When CaZn2La (Fm-3m) is calculated with DFT-PBEsol, the volume of the conventional unit cell is 390.4 Å³, the number of formula units Z is 4 and the volume per atom is 24.40 Å³.
We ran PET-OMAD-S (machine-learned potential) on CaHfTiPt2 (I-4m2) and found that its volume of the conventional unit cell (10 atoms) is 210.3 Å³ and its volume per atom is 21.03 Å³.
When LuLi₃Br₆ (C2) is calculated with DFT-r2SCAN, the unit cell volume is 521.4 Å³ and the number of formula units Z is 2.
We ran DFT-PBEsol on Fe₂CsAs₂ (I4/mmm) and found that its volume of the unit cell is 209.3 Å³ and its number of formula units Z is 2.